monoclinic La₆IrP₂Se₃ [No. 12] was studied in r2SCAN+rVV10, where its color coordinate L* equals 61, its CIELAB a* equals -6, its CIE b* equals -6 and its colour coordinate C* (CIELAB) equals 9.

orthorhombic CoNiB₂ [No. 38] was studied in r2SCAN, where its color coordinate L* equals 79, its CIELAB a* equals -4, its CIE b* equals 6 and its colour coordinate C* (CIELAB) equals 7.

Within r2SCAN, orthorhombic Ca₂SnN₂ [No. 64] is found to have a color coordinate L* of 55, a CIELAB a* of 0.00, a CIE b* of -8 and a colour coordinate C* (CIELAB) of 8.

Within r2SCAN, tetragonal TiCu₄Zn₃ [No. 123] is found to have a color coordinate L* of 76, a CIELAB a* of 1, a CIE b* of -3 and a colour coordinate C* (CIELAB) of 3.

Within r2SCAN, orthorhombic Ru₄Ga₃Ge [No. 47] is found to have a color coordinate L* of 67, a CIELAB a* of -5, a CIE b* of -12 and a colour coordinate C* (CIELAB) of 13.

Within r2SCAN, monoclinic Ba₃Ge₂Si₂ [No. 12] is found to have a color coordinate L* of 67, a CIELAB a* of 1, a CIE b* of 4 and a colour coordinate C* (CIELAB) of 4.

Within r2SCAN, orthorhombic PtZnSi [No. 62] is found to have a color coordinate L* of 79, a CIELAB a* of -2, a CIE b* of 4 and a colour coordinate C* (CIELAB) of 5.

Sc5Sb4S [I4/mmm] was studied in r2SCAN, where its color coordinate L* equals 71, its CIELAB a* equals 0.00, its CIE b* equals 1 and its colour coordinate C* (CIELAB) equals 1.

Within r2SCAN, orthorhombic NbVRh [No. 74] is found to have a color coordinate L* of 83, a CIELAB a* of -1, a CIE b* of 2 and a colour coordinate C* (CIELAB) of 2.

Within r2SCAN, rhombohedral Ca₃Pd₈Ag [No. 160] is found to have a color coordinate L* of 80, a CIELAB a* of 1, a CIE b* of 7 and a colour coordinate C* (CIELAB) of 7.

Within r2SCAN, orthorhombic TiTa₂Ir [No. 40] is found to have a color coordinate L* of 84, a CIELAB a* of 0.00, a CIE b* of -1 and a colour coordinate C* (CIELAB) of 1.

cubic Sc₄Pt₇Ga₆ [No. 229] was studied in r2SCAN, where its color coordinate L* equals 76, its CIELAB a* equals 4, its CIE b* equals 3 and its colour coordinate C* (CIELAB) equals 5.

Within r2SCAN, tetragonal SrAuZn₂Sn [No. 107] is found to have a color coordinate L* of 82, a CIELAB a* of -4, a CIE b* of 4 and a colour coordinate C* (CIELAB) of 6.

orthorhombic Y₃Rh₂Al₉ [No. 71] was studied in r2SCAN, where its color coordinate L* equals 79, its CIELAB a* equals 2, its CIE b* equals 4 and its colour coordinate C* (CIELAB) equals 4.

orthorhombic IrPtZn₆ [No. 25] was studied in r2SCAN, where its color coordinate L* equals 80, its CIELAB a* equals 2, its CIE b* equals 7 and its colour coordinate C* (CIELAB) equals 7.

Within r2SCAN, Ba2AuZn3 [Fmmm] is found to have a color coordinate L* of 85, a CIELAB a* of -2, a CIE b* of 7 and a colour coordinate C* (CIELAB) of 7.